First-principles data

According to r²SCAN, Pr2HgO2 in I4/mmm, No. 139 has a bulk modulus B of 70 GPa.
At the SCAN level, Y2C3N6 in C2/m, No. 12 (under biaxial strain of +1.2% in the (001) plane) (remark: doubtful) shows a hole effective mass (harmonic mean over directions) of 1.572 m_e.
According to r²SCAN, FePt2Cu in Pmmm, No. 47 has a density of states at the Fermi level of 0.46 per eV per atom.
At the r²SCAN+rVV10 level, C12H14O2S in P-1, No. 2 shows an EFG tensor eigenvalue V_zz for S of -20.1 ×10²¹ V/m², an electric field gradient asymmetry η at the sulfur nucleus of 0.18, an abs(C_Q) for S of 33.7 MHz and a frequency of the uppermost S NQR line of 16.9 MHz.
According to r²SCAN + spin-orbit coupling, SnSe2 in Fd-3m, No. 227 (remark: The undoped crystal's own electrons and holes change the coefficient by 10 μV/K or more up to 10¹⁹ per cm³ at 600 K and up to 10²⁰ at 900 K, and the second set's often at heavier doping and lower temperature too. Those values, of which some even have their sign reversed, hang on the gap, and on giving electrons and holes the same relaxation time. r2SCAN usually makes a gap too narrow. HSE06 gives these bands a gap of 0.92 eV) has a Seebeck coefficient at zero doping and 300 K with 1/τ(E) ∝ DOS(E) of -920 μV/K, a Seebeck coefficient at zero doping and 600 K with 1/τ(E) ∝ DOS(E) of -482 μV/K and a Seebeck coefficient at zero doping and 900 K with 1/τ(E) ∝ DOS(E) of -335 μV/K.
According to r²SCAN, CaY3Cu4 in R-3m has an optical reflectivity R at 450 nm of 31 %, an optical reflectivity R at 550 nm of 37 %, an optical reflectivity R at 633 nm of 50 % and an optical reflectivity R at 650 nm of 58 %.
At the r²SCAN level, Y2Pd3Si5 in Ibam shows an Y 4d electron count per atom (filled states) of 2.2, an occupied Y 4d band center relative to the Fermi level of -3.02 eV, a Pd 4d electron count per atom (filled states) of 9.2, an occupied Pd 4d band center relative to the Fermi level of -4.75 eV, a Si 3p electron count per atom (filled states) of 2.9 and an occupied Si 3p band center relative to the Fermi level of -4.21 eV.
According to r²SCAN, Pd3In8Ga in Pm-3m has a σ_abs/V for a small spherical nanoparticle in water at λ = 400–700 nm of 11 μm²/μm³ and a σ_abs/V for a small spherical nanoparticle in water at λ = 700–1350 nm of 3.6 μm²/μm³.